AuNbSbTe4 (space group Cmc21) / r2SCAN+rVV10 / calculated band gap 0.00 eV
C15H18N2O (space group P-1) / HSE06 / calculated band gap 3.80 eV